Simulation summary

Q: What does r²SCAN+rVV10 give for C₁₃H₁₀Cl₂O₃S (P1̄, triclinic)?
A: The energy above hull is 261 meV/atom, the cohesive energy is 4.96 eV/atom and the density is 1.66 g/cm³.

Task: estimate the r²SCAN result for InAg₆Sr₁₂ (Im3̄, cubic).
Answer: field gradient Vzz (Sr) 2.32 ×10²¹ V/m², field gradient's asymmetry (Sr) 0.93, quadrupole coupling size (Sr) 17.1 MHz, highest NQR line (Sr) 2.64 MHz, field gradient Vzz (Ag) 7.03 ×10²¹ V/m² and field gradient's asymmetry (Ag) 0.19

Q: What does r²SCAN give for AlY₂ (Pnma, orthorhombic)?
A: The elastic constant (C44) is 39.8 GPa, the elastic constant (C55) is 21.8 GPa and the elastic constant (C66) is 45.3 GPa.

Task: estimate the r²SCAN with HSE06 band edges result for N-site S in MgCN₂ (R3̄m, rhombohedral).
Answer: unpaired electrons (charge +1) 0.00, unpaired electrons (charge 0) 1, unpaired electrons (charge -1) 0.00, unpaired electrons (charge -2) 1 and unpaired electrons (charge -3) 0.00